{"formula": "AlB2-type YSi2", "case": "+3.6% uniaxial strain along [1-100], other dimensions held", "xc": "PBEsol", "remark": "without LO-TO splitting", "maximum zone-center phonon frequency (no LO-TO splitting) [1/cm]": 379}